DFT results

formula	symmetry	functional	result
CuGaZrSe$_{3}$	Cmcm, No. 63	DFT (r2SCAN)	electron mass (along a) 0.23 m_e; electron mass (along c) 5.2 m_e; electron mass (along b) 5.9 m_e
C$_{14}$H$_{17}$N$_{3}$O$_{4}$	P$\bar{1}$, No. 2	r²SCAN+rVV10	electron mass (along [111]) 1.3 m_e; electron mass (at 10° from a) 12 m_e
MgP$_{2}$	P2$_{1}$/c, No. 14	DFT (r2SCAN)	electron mass (at 2° from c) 0.23 m_e; electron mass (at 2° from the normal to the bc plane) 0.76 m_e; electron mass (along b) 0.79 m_e
Sr3SnAt2	Immm	r²SCAN+rVV10	electron mass (along a) 0.17 m_e; electron mass (along c) 0.26 m_e; electron mass (along b) 0.52 m_e